{"formula": "Na(111) on top of Ru2Si(010), coincidence cell 3", "xc": "r2SCAN+rVV10", "work of separation [J/m²]": 1.36, "shortest distance across [Å]": 2.79, "contact potential [eV]": -2.19}
{"formula": "SnSb2Te4(0001) on top of ZrMo2O8(20-1)", "xc": "r2SCAN+rVV10", "work of separation [J/m²]": 0.35, "shortest distance across [Å]": 2.97, "interface dipole [eV]": -0.81}
{"formula": "tetragonal ZrO2(101) on top of SbI3(0001)", "xc": "r2SCAN+rVV10", "work of separation [J/m²]": 0.369, "shortest distance across [Å]": 2.99, "interface dipole [eV]": 0.154}
{"formula": "RbI(100) on top of PbZrO3(001)", "xc": "r2SCAN+rVV10", "work of separation [J/m²]": 0.41, "shortest distance across [Å]": 2.82, "interface dipole [eV]": 0.00}